According to r²SCAN, tetragonal GaRhIrSc (I4̄m2) has a unit-cell volume of 119.2 Å³ and a number of formula units Z of 2.
At the GAM level, Sn5SeTe4 (C2/m) shows a unit-cell volume of 702.0 Å³ and a number of atoms in the cell of 20.